DFT results

crystal; symmetry; method; remark; result
NbLaS4; I41/a; DFT (LDA); -; "unit-cell volume 560.3 Å³; number of formula units Z 4"
antipolar orthorhombic ZrO2; -; MACE-MPA-0 (machine-learned potential); -; unit-cell volume (24 atoms) 281.9 Å³
Ir2NpSi2; P4/nmm; hybrid DFT (HSE06); not the ground state; unit cell volume (Z = 2) 167.2 Å³
TiRa2PoO6; Fm-3m; r2SCANh; -; "unit cell volume 603.6 Å³; number of atoms in the cell 40"
Ga4Ni4Ru3FeMn4; P-43m; DFT-PBEsol; -; "volume of the unit cell 195.4 Å³; number of formula units Z 1"
Zn2GaAl; R-3m; r2SCAN+rVV10; -; unit cell volume (hexagonal axes, 24 atoms) 369.6 Å³
Pt4PdFe4; I4/mmm; EAM (force field); -; cell volume V (18 atoms) 234.1 Å³
CsCl-type AlCo; -; DFT-PBEsol; -; "cell volume 22.68 Å³; number of atoms in the cell 2"
Fe2O3; C2/c; DFT-PBE; -; "cell volume V (Z = 4) 346.4 Å³; volume per atom 17.32 Å³"
BiAg3; Pm-3m; DFT-PBEsol; -; "unit cell volume 80.30 Å³; number of formula units Z 1; volume per atom 20.07 Å³"
GeSi2O6; C222; BLYP; -; "conventional cell volume (Z = 2) 273.2 Å³; volume per atom 15.18 Å³"
LaRbSe2; P-3m1; DFT-PBEsol; -; cell volume (Z = 1) 134.1 Å³